| Formula | Space group | Case | Method | Remark | Result |
|---|---|---|---|---|---|
| VK<sub>3</sub>O<sub>3</sub>S | P2<sub>1</sub>/m, No. 11 | S vacancy defect | r2SCAN with HSE06 band edges | further charges may be stable | ZPL (h⁺ capture at q = 0) 2.49 eV; structural relaxation energy after a defect of charge 0 captures a hole 0.68 eV; average phonon energy for hole capture in charge state 0 55 meV; E<sub>em</sub> (radiative h⁺ capture, initial charge 0) 1.81 eV |
| PuLi<sub>5</sub>O<sub>5</sub> | C2/m, No. 12 | - | r2SCAN+U | - | magnetic moment per atom 0.00 μB/atom |
| Ni<sub>3</sub>IrHf<sub>2</sub> | R-3m, No. 166 | - | PET-OMat-S (machine-learned potential) | - | lowest zone-center optical phonon frequency (negative if imaginary) 52.75 cm-1 |
| InIrLi<sub>2</sub> | F-43m, No. 216 | - | HSE06 hybrid DFT | - | theoretical energy band gap 0.00 eV |
| GaPtLa | Pnma, No. 62 | - | r2SCAN meta-GGA | - | phonon free energy F<sub>ph</sub>(50 K) 19 meV per atom; phonon free energy F<sub>ph</sub>(100 K) 12 meV per atom; phonon free energy F<sub>ph</sub>(200 K) -17 meV per atom; phonon free energy F<sub>ph</sub>(298 K) -57 meV per atom; phonon free energy F<sub>ph</sub>(600 K) -225 meV per atom; phonon free energy F<sub>ph</sub>(1000 K) -507 meV per atom |
| Fe<sub>2</sub>Tl<sub>3</sub>Br<sub>8</sub> | P1, No. 1 | - | HSE06 hybrid DFT | - | theoretical minimum direct band gap 1.72 eV; theoretical electronic band gap E<sub>g</sub> with SOC included 1.68 eV |
| YScCuIn | F-43m | - | r2SCAN meta-GGA | - | theoretical energy band gap 0.00 eV |
| TaNb2W | F-43m | - | r2SCAN meta-GGA | - | 11 component of the elastic stiffness tensor in Voigt notation 316 GPa; 12 component of the elastic stiffness tensor in Voigt notation 165 GPa; 44 component of the elastic stiffness tensor in Voigt notation 39.5 GPa |
| Pd<sub>3</sub>Te<sub>2</sub>(010) on top of Cu(111), coincidence cell 2 | - | - | r2SCAN+rVV10 | - | work of separation 2.19 J/m²; shortest interatomic distance across the interface 2.44 Å; ΔΦ (Pd<sub>3</sub>Te<sub>2</sub> relative to Cu) -0.0699 eV |
| AgSrAs | I4<sub>1</sub>md, No. 109 | - | rSCAN | doubtful: it includes the strain energy of another functional's geometry | ΔE (vs. P-6m2 phase) 19.70 meV per atom |
| Fm-3m Au(100) on Fm-3m LaN(100) | - | - | r2SCAN+rVV10 | this method failed a lab check: work of separation | work of separation 1.74 J/m² |
| BeCdS<sub>2</sub> | Pna2<sub>1</sub>, No. 33 | at 300 K | r2SCAN meta-GGA | - | lattice thermal conductivity κ<sub>L</sub> of an individual 100 nm crystallite along the a axis 2.7 W/(m K); lattice contribution to the thermal conductivity along b within one grain of size 100 nm 3.1 W/(m K); single-grain lattice thermal conductivity κ<sub>l</sub> (c axis, 100 nm grain) 3.0 W/(m K) |
| Sc3RhPd2Ga3 | P-62m | - | DFT (PBEsol) | - | mean atomic volume 16.6 Å³ per atom |
| Sn<sub>7</sub>Ba<sub>2</sub> | R-3m, No. 166 | - | r2SCAN meta-GGA | - | Re ε<sub>r</sub> at 633 nm wavelength -20; imaginary part of the dielectric function at 633 nm 19 |
| ZnSnSbAs | R3m | - | r2SCAN+rVV10 | - | 11 component of the elastic stiffness tensor in Voigt notation 104 GPa; 12 component of the elastic stiffness tensor in Voigt notation 33.9 GPa; 13 component of the elastic stiffness tensor in Voigt notation 24.2 GPa; 33 component of the elastic stiffness tensor in Voigt notation 97.1 GPa; 44 component of the elastic stiffness tensor in Voigt notation 20.8 GPa; 14 component of the elastic stiffness tensor in Voigt notation -7.2 GPa |
| ZnMn<sub>2</sub>Si<sub>3</sub> | Amm2, No. 38 | - | r2SCAN meta-GGA | - | magnetic moment per atom 0.00 μB/atom |